First-principles data

Compound  Space group  Case  observed  Method  Remark  Result
LaMn₂O₆  P3̄1m  -  -  PBEsol  -  lowest zone-centre optic mode frequency (negative when imaginary) 112.2 cm⁻¹
GaAs  -  vacancy on the Ga sublattice, at the defect's most favorable μ limit  -  r2SCAN with HSE06 band edges  -  formation energy at the VBM for charge state -1 3.23 eV; formation energy at the VBM for charge state -2 3.75 eV; formation energy at the VBM for charge state -3 4.44 eV
GaP  -  -  band gap 2.25 eV (zincblende, 300 K)  revPBE  -  computed E_gap 1.52 eV
V6PdGa  Pm-3  -  -  r2SCAN  -  total magnetic moment per atom 0.00 μB/atom
glassy B₁₅.₈Ge₁₂.₉Si₇.₂O₆₄  -  -  -  r2SCAN+rVV10  a learned potential made the glass  specific mass 2.68 g cm⁻³
Ba₂PdCu₂  C2/m  -  -  r2SCAN  -  Pd-site V_zz 7.80 ×10²¹ V/m²; asymmetry parameter η of the Pd EFG tensor 0.20; magnitude of the Pd quadrupole coupling constant 124 MHz; highest pure quadrupole resonance frequency of palladium 37.0 MHz
Sc₄C₂AsS  P6̄m2  -  -  r2SCAN  -  volume 15.8 Å^3/atom
ordered AgTe₀.₅S₁.₅  Cc  -  -  DD-RSH-CAM with spin-orbit coupling  -  computed bandgap difference (lowest direct − fundamental, DD-RSH-CAM) 0.00 eV